DFT results

Within r2SCAN, In2Al4P3Sb3 (space group P3m1) is found to have a formation energy of -0.35 eV/atom.